{"compound": "In6MoO12", "space_group": "No. 148", "method": "r²SCAN shifted to the HSE06 gap", "onset of direct absorption at 1 per μm [eV]": 3.76, "theoretical onset above band gap [eV]": 0.09, "onset of direct absorption at 10 per μm [eV]": 3.88, "direct absorption at 589 nm [per μm]": 0.00, "efficiency of an ideal solar cell 0.5 μm thick by direct absorption [%]": 0.4}
{"compound": "BaPd4As2", "space_group": "No. 65", "method": "r²SCAN", "mean Bader charge (Ba) [e]": 1.37, "mean Bader charge (Pd) [e]": -0.21, "mean Bader charge (As) [e]": -0.27}
{"compound": "Rb2K2ZnP2", "space_group": "No. 166", "method": "HSE", "theoretical band gap [eV]": 1.52}
{"compound": "Hg2ZnTe3", "space_group": "No. 9", "system": "Hg interstitial (Hg_i)", "method": "HSE", "remark": "further charges may be stable", "transition level above valence band (+2/+1) [eV]": 0.65, "transition level below conduction band (+2/+1) [eV]": 0.01, "transition level above valence band (+1/0) [eV]": 0.66, "transition level below conduction band (+1/0) [eV]": 0.00}
{"compound": "AlSb/GaSb heterojunction, (110) orientation, at the in-plane lattice constant of GaSb", "method": "HSE06 + SOC", "electron barrier from the first layer into the second [eV]": -0.413, "hole barrier from the first layer into the second [eV]": -0.422, "theoretical first layer's gap [eV]": 1.43, "theoretical second layer's gap [eV]": 0.598, "lab value": "the interface of GaSb with AlSb: conduction band offset = 0.487 eV (AlSb's edge is the higher, 300 K), valence band offset = 0.4 eV (GaSb's edge is the higher, superlattice)"}
{"compound": "Ni2Pd3", "space_group": "No. 129", "method": "r²SCAN+DMFT at 600 K with a fixed double counting, paramagnetic", "paramagnet's gap by DMFT [eV]": 0.0, "largest instantaneous local moment along one axis by DMFT [μB]": 1.06, "paramagnet's largest lasting local moment along one axis by DMFT [μB]": 0.63}
{"compound": "ZrSe", "space_group": "P-6m2", "system": "on the lattice of ZrTe", "method": "HISS", "remark": "without LO-TO splitting", "highest zone-center phonon [cm-1]": 182}
{"compound": "RhIr2Sn4", "space_group": "R-3m", "method": "r²SCAN", "interband ε2 (3 eV)": 14, "interband ε2 (5 eV)": 10}